Computed values

Task: estimate the r2SCAN with spin–orbit coupling result for MoVSe₂S₂ (P6̄m2).
Answer: magneto-crystalline anisotropy energy density K_MCA -0.13 MJ/m³, magnetocrystalline anisotropy energy -0.092 meV per magnetic atom and magnetic polarization J (spin only) 0.10 T

Task: estimate the r2SCAN+rVV10 result for La₂Hf₂O₇(110)/YNiSb(110).
Answer: ideal work of separation (W_sep) 0.942 J m-2, smallest cross-interface atomic separation 1.99 Å and interfacial dipole shift -0.989 eV